First-principles data

When TaMoCN in Imm2 is calculated with DFT (LDA), the formation energy is -1.0 eV per atom.

When NiHfF6 in R-3 (evaluated at temperature T = 300 K) is calculated with r²SCAN+U, the frequency below which heat is carried in 100 nm grains (50%) is 65 cm-1 and the frequency below which heat is carried in 100 nm grains (90%) is 194 cm-1.

When RuAl14 in P4_2/mnm is calculated with DFT (r2SCAN), the formation energy is -0.1 eV per atom.

We ran DFT (r2SCAN) on TiCr5P3 in P2_1/m and found that its volume is 13 Å³ per atom.